Computed values

| formula | space group | method | result |
|---|---|---|---|
| Ba2MgMoO6 | Fm-3m | r2SCAN+rVV10 | conventional cell volume 525.2 Å³; number of formula units Z 4 |
| Mg4VPAs6 | Cm | GGA-PBEsol | unit cell volume (Z = 2) 588.0 Å³ |
| MgAgBi | F-43m | DFT-LDA | conventional cell volume 282.6 Å³; number of atoms in the cell 12 |
| Au3CuSn4 | Pmma | MACE-MPA-0 (machine-learned potential) | conventional cell volume (16 atoms) 365.7 Å³; volume per atom 22.86 Å³ |
| Li2Hg2PSb | R3m | HSE06 hybrid DFT | cell volume (hexagonal axes, 18 atoms) 393.1 Å³ |
| Ni7PdIn4 | P-6m2 | MACE-MPA-0 (machine-learned potential) | unit cell volume 175.7 Å³; number of formula units Z 1 |
| Sr3Lu2Ag2O5Se2 | I4/mmm | GGA-PBEsol | volume of the unit cell 497.4 Å³; number of atoms in the cell 28 |
| V4Pd | Fmmm | SevenNet-l3i5 (machine-learned potential) | unit cell volume 277.0 Å³; number of atoms in the cell 20 |